{"compound": "AgSiBTe4", "space_group": "No. 82", "method": "r²SCAN+rVV10", "unit cell volume [Å³]": 379.7, "number of formula units Z": 2, "volume per atom [Å³]": 27.12}
{"compound": "Hf2S3Se", "space_group": "No. 156", "method": "PET-OMAD-S+D3(BJ) (machine-learned potential)", "unit cell volume [Å³]": 124.9, "number of atoms in the cell": 6}
{"compound": "Al3NiY", "space_group": "No. 62", "method": "DFT-r2SCAN", "unit-cell volume [Å³]": 346.8, "number of formula units Z": 4, "volume per atom [Å³]": 17.34}
{"compound": "TlCo2SbO6", "space_group": "P312", "method": "DFT-r2SCAN", "cell volume V (Z = 1) [Å³]": 147.2, "volume per atom [Å³]": 14.72}
{"compound": "FeTiSi", "space_group": "No. 189", "method": "DFT-r2SCAN", "volume of the unit cell [Å³]": 118.6, "number of formula units Z": 3}
{"compound": "Pb4HgTe5", "space_group": "I4/mmm", "method": "GFN1-xTB (tight binding)", "conventional cell volume (20 atoms) [Å³]": 593.1}
{"compound": "AgK2Rb3Sb2", "space_group": "No. 166", "method": "mBEEF", "cell volume V (hexagonal axes) [Å³]": 965.1, "number of formula units Z": 3, "volume per atom [Å³]": 40.21}
{"compound": "KNaP3", "space_group": "Fmmm", "method": "DFT-r2SCAN", "unit cell volume [Å³]": 984.4, "number of formula units Z": 8}